Simulation summary

[PBE] SiNH (Pca21): total spin moment = 0.00 μB/formula unit
[r2SCAN] UCoBN (P4/nmm): magnetic moment per formula unit = 0.00 μB
[GAM] YFe2Ge2 (I4/mmm) (remark: doubtful: it relaxed to a cell whose proportions differ from the given one's by over 8%): total spin moment per formula unit = 5.24 μB
[r2SCAN+rVV10] Li2 O6 Si1 Te1 (#163): magnetic moment = 0.00 μB per formula unit
[r2SCAN+U] ferropseudobrookite (FeTi2O5): magnetic moment per formula unit = 0.00 μB
[PBE+U] Bi3 Eu3 Y2 (#193) (remark: another spin order may be lower): magnetic moment = 23.35 μB/formula unit
[r2SCAN] CaAl2Si2-type BaCd2As2 (#164): total magnetic moment = 0.00 μB per formula unit
[PBE] Ca1 Ni1 O6 Si2 (#15): net moment = 0.00 μB/formula unit
[r2SCAN+D4] Ag1 Rh1 S2 (#160): net magnetic moment = 0.00 μB/formula unit
[r2SCAN] HfTiReAu (P4/nmm): magnetic moment per formula unit = 0.00 μB
[PBEsol] Ba16 Cs1 O16 (#65): total magnetic moment = 0.00 μB per formula unit
[PBE] NiBe (Pm-3m): magnetic moment per formula unit = 0.00 μB
[r2SCAN] RbGeS2 (Pnma): net moment = 0.00 μB/formula unit
[r2SCAN] Be15 S16 Ti1 (#217) (remark: the magnetic order is undecided): net magnetic moment = 2.00 μB/formula unit
[optB86b-vdW] cubic NiO (remark: not the ground state; doubtful): magnetic moment = 1.38 μB per formula unit
[r2SCAN] Fe12 Lu1 (#139): total spin moment per formula unit = 30.42 μB
[PBEsol] SrMn2BiO6 (I4mm): total spin moment per formula unit = 7.0 μB
[r2SCAN] Co1 Ni3 Sc2 (#166): total spin moment = 1.3 μB/formula unit
[PBEsol+SOC] Fe7 Ge1 (#139): total magnetic moment per formula unit = 15.89 μB
[r2SCAN+rVV10] As2 Mg1 Na2 (#127): total spin moment = 0.00 μB/formula unit
[r2SCAN] Cr1 P1 V1 (#62): net magnetic moment = 0.00 μB per formula unit
[r2SCAN] Ag1 In1 Li2 (#216): total magnetic moment = 0.00 μB per formula unit
[r2SCAN] Cs1 H3 Li2 O3 (#11): total magnetic moment = 0.00 μB per formula unit
[r2SCAN] Ti3 Zn1 (#59): net magnetic moment = 0.00 μB/formula unit